Computed values

DFT-r2SCAN gives Zn3FeO4 (Amm2) (↑↑ spin arrangement) a V/N of 12.0 Å3/atom.